DFT results

O12Sc6Se (No. 148), partner: Ag(111), face: (0 0 1) | r2SCAN meta-GGA | work of adhesion to Ag(111) by r2SCAN 0.86 J/m²